LiMg2BiTe [R3m, no. 160] by r2SCAN+rVV10 => net magnetic moment μ 0.00 μB/atom
ordered BaTe0.2S0.8 [C2/m, no. 12] by r2SCAN+rVV10 => energy above the ground-state hull 28 meV per atom, E_coh per atom 4.95 eV/atom, ρ 4.53 g/cc, ΔEf with SOC -2.353 eV/atom
ScZr2Ni2 [P4/mbm] by HSE12s => computed VBM–CBM gap 0.00 eV
Ruddlesden-Popper Ba2ZrO4 [I4/mmm, no. 139] by r2SCAN, Reuss's bound at 300 K => r2SCAN-calculated K_Reuss at 300 K 110.6 GPa
CuScTe2 [C2/m, no. 12] by HSE06+SOC => undoped electrical conductivity over relaxation time at 300 K 0.00019 ×10¹⁸ per Ω m s, undoped electrical conductivity over relaxation time at 600 K 0.056 ×10¹⁸ per Ω m s, undoped electrical conductivity over relaxation time at 900 K 0.52 ×10¹⁸ per Ω m s
La8Mg [I4/mmm, no. 139] by r2SCAN => La-5d N(EF) per eV per La atom 1.25, La-4f N(EF) per eV per La atom 0.13
Zn3Mn9O16 [P-4m2, no. 115] by r2SCAN+U and HSE06 => highest longitudinal-optic (LO) polar mode frequency 721 1/cm
ErMgInS4 [Imma] by r2SCAN => V/N 23.1 A^3/atom
AgAu3S2 [R-3m, no. 166] by r2SCAN+SOC => r2SCAN-calculated gap including spin-orbit effects 1.58 eV
Bi4(P2Se6)3 [P-1, no. 2] by r2SCAN+rVV10 => me* at 7° from b 0.69 mₑ, me* (7° from a*) 1.0 mₑ, out-of-plane (⊥ ab) electron effective mass m* 2.5 mₑ
CaRh4Bi12 [Im-3, no. 204] by r2SCAN+rVV10 => electric field gradient Vzz at Ca 0.00 ×10²¹ V/m², electric field gradient Vzz at Bi -31.5 ×10²¹ V/m², EFG asymmetry (Bi) 0.24, absolute value of the nuclear quadrupole coupling constant of bismuth 321 MHz, highest-frequency Bi NQR line 53.3 MHz
Sr3Cu4Al4 [I-43m, no. 217] by r2SCAN (remark: elastically unstable) => ρ 4.36 g/cc
Lu2O3 [R-3c, no. 167], T = 600 K by r2SCAN => size of cubic forces relative to harmonic forces in per cent for classical thermal motion 21, 100 × τ_4ph⁻¹/τ_total⁻¹ for heat-carrying modes 8, Wigner coherence term as a percentage of total κL 6
orthorhombic Cr3C2(100) deposited on tetragonal Pb2ZrTiO6(110) [perovskite (100)] by r2SCAN+rVV10 (remark: this method failed a lab check: work of separation) => work of separation per unit area 2.66 J m⁻²
YBiO3 [Pnma, no. 62] by HSE06 => ε∞ 4.83, refractive index (RI) 2.20, Δn 0.069, optical reflectivity at photon energies below Eg 0.140, electronic contribution to the polarizability 10.1 Å³ per formula unit
cubic CuI(100) covered by cubic LiH(100) by r2SCAN+rVV10 with HSE06 band edges => valence band lineup (LiH measured from CuI) -1.10 eV, conduction band lineup (LiH measured from CuI) 0.31 eV
Mn6RhPt [P4/mmm] by r2SCAN => ε″ (interband, 3 eV) 16, ε″ (interband, 5 eV) 8.9
Cs5Tl9 [P-62m, no. 189] by r2SCAN => mean atoms-in-molecules (AIM) charge on Cs 0.66 e, mean atoms-in-molecules (AIM) charge on Tl -0.37 e
Sr2CdPSb [Cmc21, no. 36] by HSE06 => frequency of the lowest Γ-point optical mode (negative values denote imaginary frequencies) 51.34 1/cm
U2Ti [P6/mmm] by PBEsol+SOC => superconducting pairing gap 0.21 meV, superconducting gap spread 110 %, superconducting London penetration depth 74 nm, SC coherence length (ξ) 140 nm, renormalized Sommerfeld coefficient γ0(1 + λep) 18 mJ/(K² mol of formula units), D(EF) including both spins 1.58 per eV per atom
C10H12MnN2O6(100) surface [C2/c, no. 15], a half layer of H termination above H, from the bulk band edges by r2SCAN+rVV10 => surface ionization potential 4.15 eV
ordered Zr0.5Ti0.5Fe [P4/mmm, no. 123] by r2SCAN => ρ 6.86 g/cc
CrIrZn4 [C2/m] by PBEsol (remark: not the ground state) => average nearest-neighbor distance at the 14-coordinate Cr site 2.742 Å
tetragonal SrTiN2(001) covered by orthorhombic InBr(010) by r2SCAN+rVV10 with HSE06 band edges => valence band lineup (InBr measured from SrTiN2) -0.28 eV, conduction band lineup (InBr measured from SrTiN2) -0.89 eV
NaRhS2 [R-3m, no. 166] by PBEsol => frequency of the lowest Γ-point optical mode (negative values denote imaginary frequencies) 127.6 1/cm
Ag2B2SeS3 [C2, no. 5], Se-site N, at the chemical potential limit most favorable to the defect by r2SCAN with HSE06 band edges => ΔEf(q = 0) with the Fermi energy at the VBM 3.23 eV, ΔEf(q = -1) with the Fermi energy at the VBM 3.41 eV
Na3VF6 [Ia-3] by HSE06 (remark: the magnetic order is undecided) => net magnetic moment μ 0.20 μB/atom
Ca2Zn2Ga [C2/c, no. 15] by r2SCAN => average Bader volume per Ca atom 15.4 Å^3, average Bader volume per Zn atom 25.5 Å^3, average Bader volume per Ga atom 29.5 Å^3
NaIn5Te6 [P-3m1, no. 164] by r2SCAN+rVV10 => K0 43 GPa
ordered In0.5Al0.5O [R-3m, no. 166] by r2SCAN => elastic stiffness C11 339 GPa, elastic stiffness C12 95.6 GPa, elastic stiffness C13 45.5 GPa, elastic stiffness C33 469 GPa, elastic stiffness C44 59.7 GPa, elastic stiffness C14 5.7 GPa
full-Heusler Ru2TaGa by r2SCAN => V/N 14.5 A^3/atom
HfCu [P4mm, no. 99] by r2SCAN => plasma frequency 3.00 eV, Fermi-surface rms average of vF 3.08 ×10⁵ m/s, product of resistivity and mean free path 19.2 ×10⁻¹⁶ Ω m², minimum unscreened plasma frequency 2.15 eV, maximum plasma energy ħω_p 3.34 eV, ρλ product along the best axis 15.8 ×10⁻¹⁶ Ω m²